According to r2SCAN, monoclinic Ni2Pd4Pt3 [C2/m] has a plasma frequency of 4.83 eV, a rms Fermi velocity of 3.80 ×10⁵ m/s, a resistivity times mean free path of 9.63 ×10⁻¹⁶ Ω m², a lowest plasma frequency of 3.96 eV, a highest plasma frequency of 5.33 eV and a resistivity times mean free path along best axis of 8.09 ×10⁻¹⁶ Ω m².
According to r2SCAN+rVV10, orthorhombic BaPtBiSb [Cmcm] has a plasma frequency of 3.70 eV, a rms Fermi velocity of 6.90 ×10⁵ m/s, a resistivity times mean free path of 25.8 ×10⁻¹⁶ Ω m², a lowest plasma frequency of 2.23 eV, a highest plasma frequency of 4.35 eV and a resistivity times mean free path along best axis of 18.8 ×10⁻¹⁶ Ω m².
According to r2SCAN+rVV10, tetragonal Sr2Ag4SnSb3 [P-4m2] has a plasma frequency of 3.37 eV, a rms Fermi velocity of 5.94 ×10⁵ m/s, a resistivity times mean free path of 27.9 ×10⁻¹⁶ Ω m², a lowest plasma frequency of 1.56 eV, a highest plasma frequency of 3.98 eV and a resistivity times mean free path along best axis of 20.7 ×10⁻¹⁶ Ω m².
At the r2SCAN level, UNi4Sn [F-43m] shows a plasma frequency of 1.68 eV, a rms Fermi velocity of 1.37 ×10⁵ m/s and a resistivity times mean free path of 27.3 ×10⁻¹⁶ Ω m².
According to r2SCAN, Pd9CuSn2 [P4/mmm] has a plasma frequency of 3.59 eV, a rms Fermi velocity of 2.95 ×10⁵ m/s, a resistivity times mean free path of 13.4 ×10⁻¹⁶ Ω m², a lowest plasma frequency of 3.58 eV, a highest plasma frequency of 3.61 eV and a resistivity times mean free path along best axis of 12.0 ×10⁻¹⁶ Ω m².
At the r2SCAN level, trigonal PdCrIrO6 [P-31c] shows a plasma frequency of 1.01 eV, a rms Fermi velocity of 1.28 ×10⁵ m/s, a resistivity times mean free path of 70.8 ×10⁻¹⁶ Ω m², a lowest plasma frequency of 0.92 eV, a highest plasma frequency of 1.15 eV and a resistivity times mean free path along best axis of 58.4 ×10⁻¹⁶ Ω m².
At the r2SCAN level, Mn2Au6Ga [P42/mnm] shows a plasma frequency of 5.45 eV, a rms Fermi velocity of 7.61 ×10⁵ m/s, a resistivity times mean free path of 14.2 ×10⁻¹⁶ Ω m², a lowest plasma frequency of 5.10 eV, a highest plasma frequency of 6.09 eV and a resistivity times mean free path along best axis of 12.0 ×10⁻¹⁶ Ω m².
According to r2SCAN, CrPt8 [I4/mmm] has a plasma frequency of 6.24 eV, a rms Fermi velocity of 3.91 ×10⁵ m/s, a resistivity times mean free path of 5.81 ×10⁻¹⁶ Ω m², a lowest plasma frequency of 6.18 eV, a highest plasma frequency of 6.34 eV and a resistivity times mean free path along best axis of 5.54 ×10⁻¹⁶ Ω m².
According to r2SCAN, orthorhombic HfTiN [Cmmm] has a plasma frequency of 3.75 eV, a rms Fermi velocity of 4.23 ×10⁵ m/s, a resistivity times mean free path of 15.1 ×10⁻¹⁶ Ω m², a lowest plasma frequency of 2.86 eV, a highest plasma frequency of 5.05 eV and a resistivity times mean free path along best axis of 8.27 ×10⁻¹⁶ Ω m².
At the r2SCAN level, monoclinic La8Co3Rh [Cm] shows a plasma frequency of 2.14 eV, a rms Fermi velocity of 2.84 ×10⁵ m/s, a resistivity times mean free path of 32.9 ×10⁻¹⁶ Ω m², a lowest plasma frequency of 1.71 eV, a highest plasma frequency of 2.44 eV and a resistivity times mean free path along best axis of 25.9 ×10⁻¹⁶ Ω m².
According to r2SCAN, V4MnRu3 [P4/mmm] has a plasma frequency of 4.83 eV, a rms Fermi velocity of 3.72 ×10⁵ m/s, a resistivity times mean free path of 8.48 ×10⁻¹⁶ Ω m², a lowest plasma frequency of 3.94 eV, a highest plasma frequency of 5.21 eV and a resistivity times mean free path along best axis of 7.18 ×10⁻¹⁶ Ω m².
At the r2SCAN level, hexagonal Co5Ir [P-62m] shows a plasma frequency of 5.23 eV, a rms Fermi velocity of 4.00 ×10⁵ m/s, a resistivity times mean free path of 8.48 ×10⁻¹⁶ Ω m², a lowest plasma frequency of 5.00 eV, a highest plasma frequency of 5.33 eV and a resistivity times mean free path along best axis of 7.26 ×10⁻¹⁶ Ω m².
At the r2SCAN level, Ba3Ga4Ge4 [C2/m] shows a plasma frequency of 2.85 eV, a rms Fermi velocity of 5.60 ×10⁵ m/s, a resistivity times mean free path of 36.8 ×10⁻¹⁶ Ω m², a lowest plasma frequency of 2.16 eV, a highest plasma frequency of 3.50 eV and a resistivity times mean free path along best axis of 28.8 ×10⁻¹⁶ Ω m².
At the r2SCAN level, tetragonal Ca5PtGa2 [I4/mcm] shows a plasma frequency of 2.43 eV, a rms Fermi velocity of 3.12 ×10⁵ m/s, a resistivity times mean free path of 27.8 ×10⁻¹⁶ Ω m², a lowest plasma frequency of 2.11 eV, a highest plasma frequency of 2.57 eV and a resistivity times mean free path along best axis of 25.0 ×10⁻¹⁶ Ω m².
At the r2SCAN level, tetragonal Ti2FeNiIr2Al2 [P-4m2] shows a plasma frequency of 3.64 eV, a rms Fermi velocity of 4.12 ×10⁵ m/s, a resistivity times mean free path of 15.5 ×10⁻¹⁶ Ω m², a lowest plasma frequency of 2.98 eV, a highest plasma frequency of 3.94 eV and a resistivity times mean free path along best axis of 13.3 ×10⁻¹⁶ Ω m².
According to r2SCAN, tetragonal AgAu5Zn8 [I-4] has a plasma frequency of 5.55 eV, a rms Fermi velocity of 8.35 ×10⁵ m/s, a resistivity times mean free path of 14.5 ×10⁻¹⁶ Ω m², a lowest plasma frequency of 5.16 eV, a highest plasma frequency of 6.25 eV and a resistivity times mean free path along best axis of 11.5 ×10⁻¹⁶ Ω m².